Crystal  Space group  Method  Remark  Result
TlLa2NiO6  P2_1/c, No. 14  r²SCAN+U  -  sizes of spin moments (with spin-orbit coupling, Ni) 1.07 μB; net spin moment (with spin-orbit coupling) 1.00 μB per formula unit
Y2Zn6Ge3  P-62m, No. 189  r²SCAN  -  permittivity at 633 nm (ε1) 18; permittivity at 633 nm (ε2) 39
URuH5  Immm, No. 71  r²SCAN  -  interband ε2 (0.5 eV) 14; interband ε2 (0.75 eV) 7.2; interband ε2 (1 eV) 4.2; interband ε2 (1.25 eV) 3.6; interband ε2 (1.5 eV) 4.2; interband ε2 (2 eV) 3.9
cubic Ta(110)/cubic ZnS(110) junction  -  r²SCAN+rVV10  this method failed a lab check: work of separation  work of separation 2.58 J/m²